Simulation summary

Crystal & Symmetry & Case & Functional & Seebeck coefficient at 900 K (doping 1e+18 per cm³) [μV/K] & Seebeck coefficient at 900 K (doping 1e+19 per cm³) [μV/K] & Seebeck coefficient at 900 K (doping 1e+20 per cm³) [μV/K] & Seebeck coefficient at 900 K (doping 1e+21 per cm³) [μV/K] \\
\hline
lead zinc fluoride PbZnF$_{6}$ & R$\bar{3}$ & free holes & r²SCAN + SOC & 846 & 648 & 449 & 249 \\
NO$_{3}$Br & P2$_{1}$2$_{1}$2$_{1}$ & free carriers (electrons) & HSE06 + SOC & -782 & -584 & -386 & -193 \\